{"compound": "B2 MgAg", "space_group": "Pm-3m", "method": "PBE", "unit cell volume [Å³]": 37.05, "number of formula units Z": 1}
{"compound": "Ge4SnSSe4", "space_group": "R3m, No. 160", "method": "r2SCAN", "remark": "doubtful: it relaxed to a cell whose proportions differ from the given one's by over 8%", "unit cell volume (hexagonal axes) [Å³]": 727.2, "number of formula units Z": 3}
{"compound": "CoZnO2", "space_group": "P-6m2", "method": "rigid-ion Morse (force field)", "remark": "doubtful: it relaxed to a cell whose proportions differ from the given one's by over 8%", "unit cell volume [Å³]": 43.93, "number of formula units Z": 1, "volume per atom [Å³]": 10.98}
{"compound": "Sc4SnC2Se", "space_group": "P-6m2, No. 187", "method": "r²SCAN+SOC", "unit cell volume [Å³]": 139.0, "number of atoms in the cell": 8}
{"compound": "Na3Ag3MgBr8", "space_group": "R-3m, No. 166", "method": "r²SCAN+rVV10", "unit cell volume (hexagonal axes, Z = 3) [Å³]": 1162}
{"compound": "CoNi2PtN", "space_group": "P4/mmm, No. 123", "method": "r2SCAN", "unit cell volume [Å³]": 54.15, "number of formula units Z": 1}
{"compound": "WAg3", "space_group": "I4/mmm, No. 139", "method": "SevenNet-l3i5 (machine-learned potential)", "unit cell volume [Å³]": 139.6, "number of formula units Z": 2}
{"compound": "K3NaS2", "space_group": "P-4m2, No. 115", "method": "r2SCAN", "unit cell volume (6 atoms) [Å³]": 188.1}
{"compound": "LaRuSiO5", "space_group": "R-3m, No. 166", "method": "r2SCAN", "unit cell volume (hexagonal axes) [Å³]": 568.3, "number of formula units Z": 6}
{"compound": "CdIn5S8", "space_group": "F-43m, No. 216", "method": "r2SCAN", "unit cell volume (56 atoms) [Å³]": 1324, "volume per atom [Å³]": 23.64}
{"compound": "Ba2Mg2PBiO", "space_group": "Cm, No. 8", "method": "r2SCAN", "unit cell volume (Z = 2) [Å³]": 365.2}
{"compound": "2H-niobium disulfide", "method": "GFN1-xTB (tight binding)", "remark": "doubtful: it relaxed to a cell whose proportions differ from the given one's by over 8%", "unit cell volume [Å³]": 93.76, "number of formula units Z": 2}
{"compound": "RbLi2F3", "space_group": "Immm, No. 71", "method": "HSE06", "unit cell volume [Å³]": 148.8, "number of formula units Z": 2}
{"compound": "Rb2CsKAg4S4", "space_group": "C2/m, No. 12", "method": "PBEsol", "unit cell volume (24 atoms) [Å³]": 631.4, "volume per atom [Å³]": 26.31}
{"compound": "Al3InP4", "space_group": "P-43m, No. 215", "method": "GFN1-xTB (tight binding)", "unit cell volume [Å³]": 181.2, "number of atoms in the cell": 8, "volume per atom [Å³]": 22.65}
{"compound": "Si4C3Ge", "space_group": "Cm, No. 8", "method": "PBE", "unit cell volume (Z = 2) [Å³]": 201.5}
{"compound": "ZrIn3", "space_group": "I4/mmm, No. 139", "method": "r2SCAN", "unit cell volume [Å³]": 179.0, "number of atoms in the cell": 8}
{"compound": "TiPtSi", "space_group": "F-43m, No. 216", "method": "LDA", "unit cell volume (12 atoms) [Å³]": 195.3, "volume per atom [Å³]": 16.28}
{"compound": "matlockite-type BaFCl", "space_group": "P4/nmm", "method": "PET-OMat-S (machine-learned potential)", "unit cell volume (Z = 2) [Å³]": 145.9}
{"compound": "Ta4WMoC6", "space_group": "P3m1, No. 156", "method": "PBE", "unit cell volume [Å³]": 131.3, "number of formula units Z": 1}
{"compound": "ThHfSb", "space_group": "I4/mmm, No. 139", "method": "r²SCAN+rVV10", "unit cell volume [Å³]": 317.3, "number of atoms in the cell": 12}
{"compound": "Fe3RhPtGa", "space_group": "Imm2, No. 44", "method": "r2SCAN", "unit cell volume [Å³]": 317.3, "number of formula units Z": 4, "volume per atom [Å³]": 13.22}
{"compound": "Si3C2Ge", "space_group": "C2, No. 5", "method": "PBEsol", "unit cell volume [Å³]": 318.2, "number of formula units Z": 4, "volume per atom [Å³]": 13.26}
{"compound": "Ta2WIr", "space_group": "Fm-3m, No. 225", "method": "PBEsol", "unit cell volume [Å³]": 258.3, "number of atoms in the cell": 16}
{"compound": "TiTc2Sb", "space_group": "Fm-3m, No. 225", "method": "r2SCAN", "unit cell volume [Å³]": 249.9, "number of formula units Z": 4}
{"compound": "GeSiSO3", "space_group": "P1, No. 1", "method": "PBEsol", "unit cell volume (Z = 1) [Å³]": 102.8}
{"compound": "low quartz (silica)", "method": "r2SCAN", "unit cell volume (Z = 3) [Å³]": 113.9}
{"compound": "Li2In3Sn3", "space_group": "I-4m2, No. 119", "method": "r2SCAN", "unit cell volume [Å³]": 445.1, "number of formula units Z": 2}
{"compound": "Nb2VSi2", "space_group": "P4/mbm, No. 127", "method": "r2SCAN", "unit cell volume (10 atoms) [Å³]": 149.8, "volume per atom [Å³]": 14.98}
{"compound": "SrLa", "space_group": "P4/nmm, No. 129", "method": "MACE-MPA-0 (machine-learned potential)", "unit cell volume [Å³]": 177.7, "number of formula units Z": 2, "volume per atom [Å³]": 44.42}
{"compound": "Pb3HgBr6", "space_group": "P21/m, No. 11", "method": "r²SCAN+rVV10", "unit cell volume [Å³]": 615.8, "number of atoms in the cell": 20, "volume per atom [Å³]": 30.79}
{"compound": "Ba2CdO3", "space_group": "I4/mmm, No. 139", "method": "HSE06", "unit cell volume (Z = 2) [Å³]": 227.5}